crystal, space group, functional, result
Be1 Ge2 N4 Zn1, I-4, r2SCAN, volume of the unit cell (Z = 2) 165.0 Å³
O3 Pd1 Sr2, Immm, r2SCAN, cell volume 181.8 Å³; number of formula units Z 2; volume per atom 15.15 Å³